Task: estimate the r²SCAN result for Pd6Zn5Al [Immm].
Answer: ε″ (interband, 0.5 eV) 24, ε″ (interband, 0.75 eV) 17, ε″ (interband, 1 eV) 13, ε″ (interband, 1.25 eV) 11, ε″ (interband, 1.5 eV) 9.2 and ε″ (interband, 2 eV) 7.7

Task: estimate the r²SCAN result for PtGa [Pnma].
Answer: ε″ (interband, 3 eV) 12 and ε″ (interband, 5 eV) 8.6